We ran Boltzmann equation in r²SCAN on AlGd$_{3}$Mg$_{2}$O$_{12}$Si$_{2}$ (I4$_{1}$/acd, #142) (temperature: 300) (remark: without scattering by spins) and found that its κ$_{l}$,avg at room temperature (r²SCAN) is 6 W/(m·K), its smallest eigenvalue of the κ$_{L}$ tensor at room temperature (r2SCAN-BTE) is 5.56 W/(m·K) and its ratio of maximum to minimum directional lattice thermal conductivity at room temperature from the Boltzmann transport equation with the r2SCAN functional is 1.12.
When BeGeN$_{2}$ (P-4m2, #115) (temperature: 300) is calculated with Boltzmann equation in r²SCAN, the κ$_{l}$,avg at room temperature (r²SCAN) is 116.2 W/(m·K), the smallest eigenvalue of the κ$_{L}$ tensor at room temperature (r2SCAN-BTE) is 67.30 W/(m·K), the ratio of maximum to minimum directional lattice thermal conductivity at room temperature from the Boltzmann transport equation with the r2SCAN functional is 2.09, the average phonon broadening relative to mode frequency at room temperature from the BTE with the r2SCAN functional is 0.20 % and the off-diagonal fraction κ$_{OD}$/κ$_{L}$ at room temperature (BTE, r2SCAN) is 0.00 %.
When Ge$_{5}$Te$_{6}$ (C2/c, #15) (temperature: 300) is calculated with Boltzmann equation in r²SCAN, the κ$_{l}$,avg at room temperature (r²SCAN) is 0.377 W/(m·K), the smallest eigenvalue of the κ$_{L}$ tensor at room temperature (r2SCAN-BTE) is 0.31 W/(m·K), the ratio of maximum to minimum directional lattice thermal conductivity at room temperature from the Boltzmann transport equation with the r2SCAN functional is 1.68, the average phonon broadening relative to mode frequency at room temperature from the BTE with the r2SCAN functional is 6.11 % and the off-diagonal fraction κ$_{OD}$/κ$_{L}$ at room temperature (BTE, r2SCAN) is 41.37 %.
When CdGa3SiP5 (C2221) (temperature: 300) is calculated with Boltzmann equation in r²SCAN, the κ$_{l}$,avg at room temperature (r²SCAN) is 22.0 W/(m·K), the smallest eigenvalue of the κ$_{L}$ tensor at room temperature (r2SCAN-BTE) is 17.03 W/(m·K), the ratio of maximum to minimum directional lattice thermal conductivity at room temperature from the Boltzmann transport equation with the r2SCAN functional is 1.49, the average phonon broadening relative to mode frequency at room temperature from the BTE with the r2SCAN functional is 0.63 % and the off-diagonal fraction κ$_{OD}$/κ$_{L}$ at room temperature (BTE, r2SCAN) is 0.82 %.